Calculated properties

We ran r²SCAN on Pt₅Ga₃ on top of Ge(110) and found that its interface energy is 0.33 J/m².

When NiGe on AlGaSb2(001) is calculated with r²SCAN, the interface energy is 0.781 J/m².

When CoSi on top of GaAs(001) is calculated with r²SCAN, the interface energy is 1.89 J/m².

We ran r²SCAN on TaCr₂ on top of SiGe(110) and found that its interface energy is 1.11 J/m².

We ran r²SCAN on RhGe on GaN(0001) and found that its interface energy is 1.54 J/m².

We ran r²SCAN on Pt₃In on top of InAlAs₂(001) and found that its interface energy is 0.28 J/m².

When TiN on 3C-SiC(001) is calculated with r²SCAN, the interface energy is 2.50 J/m².

When V3Si on ZnSe(110) is calculated with r²SCAN, the interface energy is 0.950 J/m².

When ScAs on top of SiGe(001) is calculated with r²SCAN, the interface energy is 1.09 J/m².

We ran r²SCAN on NbSi₂ on top of CdS(10-10) and found that its interface energy is 1.51 J/m².

We ran r²SCAN on Pt5Ga3 on InGaP2(001) and found that its interface energy is 0.41 J/m².

When ReSi on top of SiGe(110) is calculated with r²SCAN, the interface energy is 1.30 J/m².

We ran r²SCAN on WP₂ on top of 4H-SiC(0001) and found that its interface energy is 1.53 J/m².

When NbB on Si(111) is calculated with r²SCAN, the interface energy is 1.14 J/m².

When Sc₅Sn₃ on top of diamond(110) is calculated with r²SCAN, the interface energy is 3.41 J/m².

When TiPt₈ on top of 6H-SiC(0001) is calculated with r²SCAN, the interface energy is 0.48 J/m².